Calculated properties

[HISS] IrF4 [No. 43], (100) slab, 7.0 Å film (remark: doubtful: it includes the strain energy of another functional's geometry): surface energy per unit area = 0.89 J m-2
[r2SCAN] ordered ZnS0.25Se0.75 [No. 156], (11-20) slab, 3.9 Å film: surface energy per unit area = 0.33 J m-2
[r2SCAN] Hf9Mo4Ge [P63/mmc], (11-20) surface: surface energy per unit area = 2.24 J m-2
[r2SCAN] InZnPS [No. 160], (11-20) slab, InZnPS termination above InZnPS: surface energy per unit area = 0.54 J m-2
[r2SCAN] SnGa2MgLi4O8 [No. 96], (100) slab: surface energy per unit area = 0.90 J m-2
[r2SCAN] Ga7CuSr2 [No. 99], (111) slab: surface energy per unit area = 0.88 J m-2
[r2SCAN+rVV10] CdBaSbF [No. 129], (101) slab, Ba termination above CdF: surface energy per unit area = 0.66 J m-2
[r2SCAN] Ir3SmB2 [No. 191], (11-22) slab: surface energy per unit area = 1.97 J m-2
[AM05] BaPt2In [R-3m], (11-20) surface, 6.9 Å film (remark: doubtful: it includes the strain energy of another functional's geometry): surface energy per unit area = 0.99 J m-2
[r2SCAN] RhTa2 [No. 140], (100) slab, 12.5 Å film: surface energy per unit area = 2.73 J m-2
[SCAN+rVV10] L12 Pt3Mg, (111) slab, 6.8 Å film (remark: doubtful: it includes the strain energy of another functional's geometry): surface energy per unit area = 2.03 J m-2
[HSE06] Cu3NiPt2 [No. 12], (100) slab, 3.9 Å film (remark: doubtful: it includes the strain energy of another functional's geometry): surface energy per unit area = 1.91 J m-2